vdW-DF-cx gives Pr$_2$Te$_4$O$_{11}$ [C2/c] (remark: 4f levels left out) a calculated E$_g$ of 3.2 eV.